CuGa$_{5}$S$_{8}$ (P$\bar{4}$2m, #111) (at a temperature of 600 K) was studied in r²SCAN, where its third-order force as a percentage of the second-order force for classical thermal displacements equals 25, its percentage share of four-phonon interactions in the scattering of heat-conducting phonons equals 17 and its percentage of κ$_{lat}$ carried by phonon coherences equals 5.